* monoclinic Cs3Ca2PaO6 (space group C2/m): r2SCAN electron effective mass mn* (density of states) 1.9 m0, CB effective density of states at 300 K 6.7e+19 per cm³, gap to the next-higher conduction band 0.45 eV, effective mass of holes 3.7 m0, density-of-states mass md* for holes 6.0 m0, effective valence band density of states (300 K) 3.6e+20 per cm³
* Al2GaP3 (space group Immm): r2SCAN D_calc 3.673 g/cc, mean nearest-neighbor separation 2.519 Å, length of lattice vector a 3.592 Å, cell length b 5.055 Å, c-axis length 10.79 Å, mean distance d_avg of the 6 nearest atoms from the Al site 2.525 Å
* triclinic Ba4La4AlTi7O21N3 (space group P1): r2SCAN formation energy from the elements -3.27 eV per atom
* orthorhombic Sr4ZrTi3O12 (space group Pmmm): r2SCAN energy above hull (E_hull) 26 meV atom⁻¹, atomization energy per atom 6.51 eV per atom, D_calc 5.16 g/cc